Task: estimate the DFT (r2SCAN) result for Ca2GeS4 in Fddd.
Answer: cell volume V (56 atoms) 1404 Å³ and volume per atom 25.07 Å³

Q: What does DFT (r2SCAN) give for MgAg5 in P-62m?
A: The cell volume V is 104.5 Å³, the number of formula units Z is 1 and the volume per atom is 17.41 Å³.

Q: What does DFT (r2SCAN) give for CaCePt4 in F-43m?
A: The cell volume is 458.2 Å³ and the number of atoms in the cell is 24.

Q: What does SevenNet-0 (machine-learned potential) give for GaTaO4 in Pmc2_1?
A: The unit cell volume is 150.3 Å³ and the number of atoms in the cell is 12.

Q: What does DFT (r2SCAN) give for Bi3Ir3O11 in Pn-3?
A: The conventional cell volume is 831.0 Å³ and the number of atoms in the cell is 68.

Task: estimate the DFT (r2SCAN) result for CsCo2F6 in Fd-3m.
Answer: unit-cell volume 1095 Å³ and number of atoms in the cell 72

Task: estimate the r²SCAN+rVV10 result for NaOsCl5 in C2/c.
Answer: unit cell volume 677.9 Å³ and number of formula units Z 4

Task: estimate the DFT (PBEsol) result for In3AlN4 in C2/m.
Answer: volume of the unit cell 369.0 Å³ and number of formula units Z 4

Task: estimate the DFT (PBE) result for TiHfO4 in F-43m.
Answer: unit cell volume (24 atoms) 666.0 Å³ and volume per atom 27.75 Å³

Q: What does DFT (LDA) give for PdCo3Au3In5 in P3m1?
A: The volume of the conventional unit cell (12 atoms) is 217.0 Å³ and the volume per atom is 18.08 Å³.

Q: What does DFT (PBEsol) give for Au2InGaSe2Te2 in C2?
A: The unit-cell volume is 453.5 Å³ and the number of formula units Z is 2.

Q: What does GFN1-xTB (tight binding) give for Ni3PdSi4 in Pm (remark: doubtful: it relaxed to a cell whose proportions differ from the given one's by over 8%)?
A: The volume of the unit cell (8 atoms) is 115.1 Å³ and the volume per atom is 14.39 Å³.

Q: What does rSCAN give for Ba2PBr in R-3m?
A: The volume of the unit cell (hexagonal axes, Z = 3) is 450.0 Å³.

Task: estimate the DFT (LDA) result for Cs2ZnS2 in Ibam.
Answer: unit-cell volume (20 atoms) 588.0 Å³

Task: estimate the HISS+SOC result for BeCdO2 in Pmn2_1.
Answer: volume of the conventional unit cell 81.18 Å³, number of formula units Z 2 and volume per atom 10.15 Å³

Task: estimate the DFT (r2SCAN) result for InAlF4 in Pnma.
Answer: volume of the conventional unit cell 325.9 Å³ and number of formula units Z 4

Q: What does DFT (r2SCAN) give for ScAuGa in P-62m?
A: The unit-cell volume (9 atoms) is 164.1 Å³.

Q: What does B3LYP give for Cu2Al2Se3S in C2?
A: The cell volume V is 351.7 Å³ and the number of formula units Z is 2.

Task: estimate the DFT (PBEsol) result for Be2GeTiP4 in I-4.
Answer: volume of the conventional unit cell (16 atoms) 284.5 Å³

Task: estimate the DFT (r2SCAN) result for HfRe2 in P6_3/mmc.
Answer: unit cell volume 204.5 Å³ and number of formula units Z 4

Task: estimate the DFT (r2SCAN) result for Bi2Ti4O11 in C2/c.
Answer: conventional cell volume (68 atoms) 835.7 Å³ and volume per atom 12.29 Å³

Task: estimate the DFT (PBEsol) result for AuAg3 in Fmmm.
Answer: cell volume (Z = 4) 267.4 Å³ and volume per atom 16.71 Å³

Task: estimate the DFT (PBEsol) result for moganite (SiO2) in C2/c.
Answer: cell volume V (Z = 12) 469.1 Å³ and volume per atom 13.03 Å³

Q: What does PET-OMat-S (machine-learned potential) give for WNbMo2 in Imm2?
A: The cell volume is 131.5 Å³ and the number of formula units Z is 2.

Task: estimate the r²SCAN+rVV10 result for In2GaP3 in P-4m2.
Answer: cell volume V (12 atoms) 283.2 Å³ and volume per atom 23.60 Å³

Task: estimate the DFT (PBEsol) result for CsRb2SbF6 in R3.
Answer: volume of the unit cell (hexagonal axes, 30 atoms) 652.6 Å³

Q: What does DFT (r2SCAN) give for Sr3FeWMoO9 in P4mm?
A: The unit cell volume (Z = 1) is 188.7 Å³.

Task: estimate the r²SCAN+U result for Co2MnWO6 in R3.
Answer: conventional cell volume (hexagonal axes, 30 atoms) 329.7 Å³

Task: estimate the r²SCAN+rVV10 result for NaRhSe2 in P-3m1.
Answer: unit cell volume (4 atoms) 80.36 Å³

Task: estimate the rev-vdW-DF2 result for KCu4As2 in R-3m.
Answer: cell volume V (hexagonal axes, 21 atoms) 376.9 Å³

Q: What does BEEF-vdW give for Ag2HgSiS3Se in Cm?
A: The unit-cell volume (Z = 2) is 392.2 Å³.

Q: What does rVV10 give for SiGeCl4 in Pmn2_1?
A: The cell volume is 337.0 Å³ and the number of atoms in the cell is 12.